DFT results

Within DFT (PBEsol), CuInSn (space group P42/mmc) is found to have a unit cell volume of 126.2 Å³ and a number of formula units Z of 2.

Within rev-vdW-DF2, AuO2P (space group Pm) is found to have a unit cell volume of 61.16 Å³ and a number of atoms in the cell of 4.

Br4Ga2HgPb (space group C2/m) was studied in HISS+SOC, where its unit cell volume equals 510.6 Å³ and its number of atoms in the cell equals 16.

rutile O2Sn was studied in PET-MAD-S 1.6 (machine-learned potential), where its unit cell volume (6 atoms) equals 72.51 Å³.

Ag2AlBS4 (space group I-4) was studied in HSE06 hybrid DFT, where its unit cell volume equals 299.4 Å³, its number of formula units Z equals 2 and its volume per atom equals 18.71 Å³.

AlB2-type B2Zr was studied in PET-OMat-S (machine-learned potential), where its unit cell volume (Z = 1) equals 30.89 Å³.

Within PET-MAD-S 1.6 (machine-learned potential), Zr3O (space group R-3c) is found to have a unit cell volume (hexagonal axes) of 432.4 Å³ and a number of atoms in the cell of 24.

Ca4SiI2Br2 (space group P-42m) was studied in DFT-LDA, where its unit cell volume (Z = 1) equals 324.4 Å³.

Within PET-OMAD-S (machine-learned potential), Zn4S3Se (space group P3m1) is found to have a unit cell volume of 159.9 Å³ and a number of formula units Z of 1.

Within PET-OMat-S (machine-learned potential), Ge2SeSnTe2 (space group Cm) is found to have a unit cell volume (12 atoms) of 341.6 Å³.

Cl3Ta (space group C2/m) was studied in vdW-DF2, where its unit cell volume (16 atoms) equals 403.0 Å³.

Si3NbHf2N6 (space group P3m1) was studied in r2SCAN meta-GGA, where its unit cell volume equals 115.2 Å³, its number of formula units Z equals 1 and its volume per atom equals 9.596 Å³.

NTi2ZnZr (space group P4/mmm) was studied in r2SCAN meta-GGA, where its unit cell volume equals 74.85 Å³, its number of atoms in the cell equals 5 and its volume per atom equals 14.97 Å³.

Within DFT (PBEsol), NiPdSi2 (space group P21) is found to have a unit cell volume (8 atoms) of 101.0 Å³ and a volume per atom of 12.63 Å³.

Within r2SCAN meta-GGA, C15 Ir2Nd is found to have a unit cell volume (Z = 8) of 447.4 Å³.

HfZrBr4Cl4 (space group P2) was studied in optB88-vdW, where its unit cell volume equals 297.6 Å³ and its number of atoms in the cell equals 10.

B2 CoFe was studied in SevenNet-l3i5 (machine-learned potential), where its unit cell volume (2 atoms) equals 22.96 Å³.

Within rev-vdW-DF2, SiBiSe3 (space group R-3) is found to have a unit cell volume (hexagonal axes, Z = 6) of 837.8 Å³.

BiGaSn2 (space group I-42d) was studied in DFT (PBEsol), where its unit cell volume (Z = 4) equals 534.4 Å³.

NaFeBO3 (space group P63/m) was studied in r2SCAN+U, where its unit cell volume equals 140.5 Å³ and its number of formula units Z equals 2.

PtAg5 (space group Cmmm) was studied in EAM (force field), where its unit cell volume equals 195.4 Å³ and its number of atoms in the cell equals 12.

As2CdO6 (space group P-31m) was studied in r2SCAN+rVV10, where its unit cell volume (Z = 1) equals 98.55 Å³ and its volume per atom equals 10.95 Å³.

Ti3C2N (space group P-3m1) was studied in MACE-MPA-0 (machine-learned potential), where its unit cell volume equals 59.99 Å³ and its number of formula units Z equals 1.

Within PET-OMat-S (machine-learned potential), AlCo4Mn3 (space group Cmcm) is found to have a unit cell volume of 367.2 Å³ and a number of formula units Z of 4.

BaHgKSb (space group P4/nmm) was studied in MACE-MPA-0+D3(BJ) (machine-learned potential), where its unit cell volume (8 atoms) equals 279.6 Å³ and its volume per atom equals 34.95 Å³.

Bi4Pd3RhSr2 (space group P-4m2) was studied in r2SCAN+rVV10, where its unit cell volume (10 atoms) equals 248.6 Å³.

Within r2SCAN meta-GGA, As2O7Sn (space group P212121) is found to have a unit cell volume (Z = 4) of 606.8 Å³.

C15 LaRu2 was studied in DFT (PBEsol), where its unit cell volume (24 atoms) equals 439.2 Å³.

Within DFT (PBEsol), BeSe4Zn3 (space group Pm) is found to have a unit cell volume (Z = 1) of 167.2 Å³ and a volume per atom of 20.90 Å³.

GaGeNaS4 (space group I-4) was studied in DFT-LDA, where its unit cell volume equals 317.6 Å³ and its number of atoms in the cell equals 14.

β′-MoO3 was studied in r2SCAN meta-GGA, where its unit cell volume (32 atoms) equals 428.9 Å³.

CdSe2Sn (space group P-4m2) was studied in r2SCAN meta-GGA, where its unit cell volume (Z = 1) equals 133.4 Å³.